According to DFT (PBE), ZrGeO4 (space group Pmn21) has a unit cell volume of 137.1 Å³ and a number of atoms in the cell of 12. According to r2SCAN meta-GGA, OsPS (space group P21/c) has a unit cell volume (12 atoms) of 182.3 Å³.